{"formula": "Cr5Se8", "sg": "C2/m", "xc": "r2SCAN", "energy above hull [meV/atom]": 14, "cohesive energy [eV/atom]": 3.68, "states at Fermi level [per eV per atom]": 0.20, "unenhanced Sommerfeld coefficient [mJ/(mol K²)]": 6.1, "density [g/cm³]": 4.96}
{"formula": "RhZn4Ga", "sg": "C2/c", "xc": "r2SCAN", "energy above hull [meV/atom]": 77, "cohesive energy [eV/atom]": 2.58, "states at Fermi level [per eV per atom]": 0.20, "unenhanced Sommerfeld coefficient [mJ/(mol K²)]": 2.82, "density [g/cm³]": 8.40}